Simulation summary

According to DFT-r2SCAN, CaPdAs2 in Cmcm has an energy above hull of 70 meV/atom, a cohesive energy of 3.77 eV/atom, a states at Fermi level of 0.33 per eV per atom, an unenhanced Sommerfeld coefficient of 3.12 mJ/(mol K²) and a density of 5.90 g/cm³.
According to DFT-r2SCAN, Heusler LiAg2In in Fm-3m has an energy above hull of 0.0 meV/atom, a cohesive energy of 2.65 eV/atom, a states at Fermi level of 0.27 per eV per atom, an unenhanced Sommerfeld coefficient of 2.52 mJ/(mol K²) and a density of 7.90 g/cm³.
At the DFT-r2SCAN level, NaPd3Sn2 in P6mm shows an energy above hull of 0.0 meV/atom, a cohesive energy of 3.80 eV/atom, a states at Fermi level of 0.51 per eV per atom, an unenhanced Sommerfeld coefficient of 7.20 mJ/(mol K²), a density of 7.86 g/cm³ and a formation energy with spin-orbit coupling of -0.478 eV/atom. Measurements on NaPd3Sn2 (CeCo3B2 type, P6/mmm) find a density of 7.8 g/cm³ (directly measured, not X-ray density).
At the DFT-r2SCAN level, Y3Zn9Ga2 in Immm shows an energy above hull of 50 meV/atom, a cohesive energy of 2.65 eV/atom, a states at Fermi level of 0.40 per eV per atom, an unenhanced Sommerfeld coefficient of 13.0 mJ/(mol K²) and a density of 6.67 g/cm³.
At the DFT-r2SCAN level, Ni8As in I4/mmm shows an energy above hull of 46 meV/atom, a cohesive energy of 4.49 eV/atom, a states at Fermi level of 0.89 per eV per atom, an unenhanced Sommerfeld coefficient of 18.81 mJ/(mol K²) and a density of 9.29 g/cm³.
At the DFT-r2SCAN level, La4Ag3Sn in I4/mmm shows an energy above hull of 47 meV/atom, a cohesive energy of 3.87 eV/atom, a states at Fermi level of 0.88 per eV per atom, an unenhanced Sommerfeld coefficient of 16.48 mJ/(mol K²), a density of 7.21 g/cm³ and a formation energy with spin-orbit coupling of -0.420 eV/atom.
At the DFT-r2SCAN level, La2RhPd3Ga4 in P-4m2 shows an energy above hull of 9 meV/atom, a cohesive energy of 4.57 eV/atom, a states at Fermi level of 0.65 per eV per atom, an unenhanced Sommerfeld coefficient of 15.4 mJ/(mol K²) and a density of 8.42 g/cm³.
At the DFT-r2SCAN level, Hf2SeS2 in Immm shows an energy above hull of 97 meV/atom, a cohesive energy of 5.82 eV/atom, a states at Fermi level of 0.40 per eV per atom, an unenhanced Sommerfeld coefficient of 4.65 mJ/(mol K²), a density of 7.99 g/cm³ and a formation energy with spin-orbit coupling of -1.585 eV/atom.